First-principles data

| Crystal | Symmetry | Case | Functional | Remark | Result |
|---|---|---|---|---|---|
| PaScTl₂Te₄ | P2/m | - | HSE | - | computed gap of one spin 0.99 eV |
| V₂ZrBa₃O₉ | C2 | - | r2SCAN+U | - | energy above hull 45 meV/atom; density 6.25 g/cm³ |
| Se-S-Sb glass (31 at.% S and 25 at.% Sb, balance Se) | - | - | r2SCAN+rVV10 | a learned potential made the glass; its conductivities tend to be high | Cahill-Pohl minimum thermal conductivity at 300 K 0.28 W/(m K); Cahill-Pohl minimum thermal conductivity at high temperature 0.28 W/(m K); longitudinal speed of sound 2.32 km/s; transverse speed of sound 1.24 km/s |
| C₁₀H₆N₂O₂ | P1̄ | - | r2SCAN+rVV10 | - | bulk modulus 14 GPa |
| CrSr₅N₅ | C2/m | - | r²SCAN | - | mean Bader basin volume (Sr) 22.2 Å³; mean Bader basin volume (Cr) 7.6 Å³; mean Bader basin volume (N) 19.7 Å³ |
| 2H-tungsten disulfide | P6₃/mmc | Wᵢ, at the defect's most favorable μ limit | r2SCAN+rVV10 with HSE06 band edges | further charges may be stable | formation energy with Fermi level in mid gap 3.66 eV |
| C10H15N3O4 | Pc | - | HSE | - | computed band gap 2.61 eV |
| FeLi₆Cl₈ | I4/mmm | - | r2SCAN+U | - | electrons per atom (filled shells, Fe 3d) 6.2; band centre from the valence band top (filled shells, Fe 3d) -3.42 eV; electrons per atom (filled shells, Cl 3p) 5.7; band centre from the valence band top (filled shells, Cl 3p) -2.63 eV |
| TcLiCsI₆ | P312 | - | HSE | - | computed band gap 2.02 eV |
| Hf3TaGa2 | Fmm2 | - | r²SCAN | - | density 12.64 g/cm³; energy above competing phases 19 meV/atom; cohesive energy 5.89 eV/atom; states at Fermi level 0.63 per eV per atom |
| NpSr₂Rb₂S₆ | C2/m | - | r2SCAN+rVV10 | - | largest spin moment within a sphere 1.68 μB |
| LaRh2Al10 | Cmcm | - | r²SCAN | - | interband ε2 (3 eV) 19; interband ε2 (5 eV) 9.4 |
| Li3NiFe3O8 | R-3m | - | r2SCAN+U | - | mean Bader basin volume (Li) 3.0 Å³; mean Bader basin volume (Ni) 6.6 Å³; mean Bader basin volume (Fe) 7.6 Å³; mean Bader basin volume (O) 13.0 Å³ |
| ScRh4ZnIn2 | P4/mmm | - | r²SCAN | - | mean interband ε2 from 800 to 2500 nm 25 |
| WTl₂CsBr₈ | P2/m | - | r2SCAN+U+rVV10 | - | field gradient Vzz (W) -19.0 ×10²¹ V/m²; field gradient's asymmetry (W) 0.19 |
| Fe₄Ge | I4/m | - | GGA-PBEsol | - | mean spin polarisation of a current that phonons alone scatter 73 %; largest spin polarisation along any direction of a current that phonons alone scatter 75 %; size of the mean spin polarisation of a current that phonons alone scatter 73 %; phonon-limited resistivity at 300 K along the best direction 16.91 μΩ cm |
| wurtzite AlN | P63mc | Ge on Al's site | HSE | shallow levels aren't counted | highest stable charge 1 e; lowest stable charge -1 e |
| calcium carbonate (CaCO₃) | Pnma | - | r²SCAN | - | computed band gap 5.53 eV |
| MnCa₂Se₃ | Cmcm | - | r2SCAN+rVV10 | elastically unstable | elastic constant (C11) 98.4 GPa; elastic constant (C12) 29.9 GPa; elastic constant (C13) 18.7 GPa; elastic constant (C22) 72.6 GPa; elastic constant (C23) 17.5 GPa; elastic constant (C33) 49.8 GPa |
| Al₃BN₂P₂ | P4̄m2 | (001) biaxial strain, ε = +0.8% | GGA-PBEsol | - | energy relative to the unstrained cell 1.107 meV/atom; mean in-plane stress, positive in tension 1.712 GPa |
| HZO glass (Zr:Hf = 63:37) | - | - | r2SCAN+rVV10 | a learned potential made the glass; this method failed its lab check; its conductivities tend to be low | Allen-Feldman thermal conductivity (600 K) 1.12 W/(m K) |
| La4FeGa3O12 | P-1 | - | r2SCAN+U | - | volume 11.9 Å³/atom |
| W₂CoLa₂Sr₂O₁₂ | R3̄m | (0001) surface, Sr termination above 3 O | r2SCAN+U | - | outer atoms move out from slab middle (Sr) -0.35 Å |
| Mn(SO₄)(OH)·2H₂O | P2₁/c | - | r2SCAN+U+rVV10 | - | energy above hull 0.0 meV/atom; density 2.68 g/cm³ |
| Sr2NiScPO3 | P4/nmm | - | r²SCAN | - | reflectance (450 nm) 14 %; reflectance (550 nm) 19 %; reflectance (633 nm) 19 %; reflectance (650 nm) 21 % |
| AgPt₇ | Fm3̄m | - | MACE-MPA-0 (machine-learned potential) | - | lowest optical phonon at the zone centre (negative if imaginary) 77.66 cm⁻¹ |
| BeTlKBr₄ | P2₁/m | - | HSE | - | computed least direct gap 5.29 eV; computed band gap with spin-orbit coupling 4.73 eV; computed least direct gap with spin-orbit coupling 4.75 eV |
| Bi₃Sr₆Sb | P2₁/c | - | r2SCAN+rVV10 | - | mean Bader charge (Sr) 1.38 e; mean Bader charge (Bi) -2.07 e; mean Bader charge (Sb) -2.10 e |
| Pt₅Ni₄Ti | P4/mmm | - | r²SCAN | - | density of states within about 0.2 eV of the Fermi level 0.995 states/eV per atom; spin polarisation near the Fermi level -48.58 %; largest spin moment on one atom 0.922 μB |
| P2/c NiWO4(010) on P63mc BeO(11-20) | - | - | r2SCAN+rVV10 with HSE06 band edges | - | valence offset (film less substrate) 0.276 eV; conduction offset (film less substrate) -5.43 eV |
| Ti4Fe | I4/m | - | r²SCAN | - | shear modulus 47.9 GPa; Young's modulus 126 GPa; Poisson ratio 0.32; density 5.29 g/cm³; hydrostatic bulk modulus 114 GPa; universal anisotropy index 0.90 |
| Sb₈S₃ | R3̄m | - | r2SCAN+rVV10 | - | net moment 0.00 μB/atom |